DFT results

Crystal & Space group & Method & Remark & Result \\
\hline
InAlS2 & Ima2 & GGA-PBEsol & - & unit cell volume 368.6 Å³; number of atoms in the cell 16 \\
Co2AgCu3Al2 & R3m & r²SCAN & - & cell volume (hexagonal axes) 304.8 Å³; number of formula units Z 3 \\
Li8PbO6 & R-3 & LDA & - & cell volume V (hexagonal axes) 407.3 Å³; number of formula units Z 3 \\
K2NaSrCaY3Mn4O16 & P-1 & r²SCAN & - & unit-cell volume 683.8 Å³; number of atoms in the cell 56 \\
ScAlN2 & P4/mmm & LDA & - & unit cell volume 38.61 Å³; number of formula units Z 1 \\
Ga2AlAs3 & I-4m2 & LDA & - & volume of the unit cell 267.0 Å³; number of formula units Z 2 \\
La4CAs & C2/c & r²SCAN & - & cell volume 702.5 Å³; number of formula units Z 4; volume per atom 29.27 Å³ \\
Pt2Cu3 & C2/m & GGA-PBEsol & - & conventional cell volume 129.7 Å³; number of atoms in the cell 10 \\
YMnSi & P4/nmm & HSE & doubtful & cell volume V 121.6 Å³; number of atoms in the cell 6; volume per atom 20.27 Å³ \\
Mg3ZnSe4 & I-42m & GGA-PBEsol & - & unit-cell volume 402.9 Å³; number of formula units Z 2 \\
BaGa2GeS6 & P1 & HSE & - & cell volume 478.4 Å³; number of formula units Z 2 \\
BaSnS2 & Pnma & r2SCAN+rVV10 & - & unit cell volume (16 atoms) 477.3 Å³ \\
TaNbCo4 & P-3m1 & GGA-PBEsol & - & cell volume 146.8 Å³; number of formula units Z 2 \\
ZrSnO4 & P2/c & GGA-PBEsol & - & unit cell volume 172.1 Å³; number of atoms in the cell 12; volume per atom 14.34 Å³ \\
Na2CaHfTe4 & P2/m & PET-OMAD-S (machine-learned potential) & - & volume of the conventional unit cell 236.8 Å³; number of formula units Z 1 \\
Sn9C & R3m & r²SCAN & - & volume of the unit cell (hexagonal axes) 946.9 Å³; number of atoms in the cell 30; volume per atom 31.56 Å³ \\
AuSbS2 & P3m1 & MS2 & - & volume of the unit cell (Z = 1) 103.7 Å³ \\
Sr2IrRuFe2Ge4 & C222 & MACE-MPA-0 (machine-learned potential) & - & volume of the unit cell 384.6 Å³; number of atoms in the cell 20; volume per atom 19.23 Å³ \\
TaNb3Co4Ge4 & P-43m & LDA & - & unit cell volume 175.5 Å³; number of atoms in the cell 12 \\
Y3Si2I & P-3m1 & PET-OMAD-S (machine-learned potential) & - & volume of the unit cell 157.9 Å³; number of formula units Z 1; volume per atom 26.31 Å³ \\
Mg2HfSn3I14 & P1 & HSE & - & unit cell volume 904.2 Å³; number of formula units Z 1; volume per atom 45.21 Å³ \\
Pd3Au3Zn2Al4 & P-3m1 & r²SCAN & - & unit cell volume (Z = 1) 179.0 Å³ \\
La2PbSnO6 & I4/m & GGA-PBE & - & unit cell volume 318.8 Å³; number of atoms in the cell 20; volume per atom 15.94 Å³ \\
LiScSiO4 & Pnma & r²SCAN & - & unit cell volume 298.8 Å³; number of formula units Z 4 \\